1. LaMg4Tl2 (P42/mnm, no. 136): r²SCAN unit cell volume 356.2 Å³, number of atoms in the cell 14
2. C14H4Te12 (P-1, no. 2): HSE06+D3 volume of the conventional unit cell 654.9 Å³, number of atoms in the cell 30